DFT results

Calculations on Gd(NO3)(OH)2 (P21) with r2SCAN+rVV10 yield a minimum H–O interatomic distance of 0.97 Å, a minimum N–O interatomic distance of 1.22 Å and a minimum Gd–O interatomic distance of 2.35 Å. With r2SCAN+rVV10, we obtain for LaY2Te3 (Immm) a minimum Y–Te interatomic distance of 3.04 Å and a minimum La–Te interatomic distance of 3.12 Å. With r²SCAN, we obtain for Rb2BrF7 (C2/c) a minimum Br–F interatomic distance of 1.89 Å and a minimum Rb–F interatomic distance of 2.77 Å. With r²SCAN, we obtain for the lanthanum silver aluminum sulfide La₂AgAlS₅ (Cmc2₁) a minimum Al–S interatomic distance of 2.25 Å, a minimum Ag–S interatomic distance of 2.51 Å and a minimum La–S interatomic distance of 2.82 Å. With r2SCAN+U, we obtain for CuCr(PO4)2 (P21/m) a minimum P–O interatomic distance of 1.50 Å, a minimum Cu–O interatomic distance of 1.87 Å and a minimum Cr–O interatomic distance of 1.89 Å. With r²SCAN, we obtain for the calcium rhodium arsenide Ca₃RhAs₂ (Pnma) a minimum Rh–As interatomic distance of 2.53 Å and a minimum Ca–Rh interatomic distance of 2.87 Å. Calculations on intermetallic Y₅ScMg₄ (P4/mmm) with r²SCAN yield a minimum Y–Mg interatomic distance of 3.29 Å and a minimum Y–Sc interatomic distance of 3.38 Å. Calculations on Li4Sc3SbS8 (R-3m) with r²SCAN yield a minimum Sc–S interatomic distance of 2.60 Å, a minimum Li–S interatomic distance of 2.62 Å and a minimum Sb–S interatomic distance of 2.68 Å.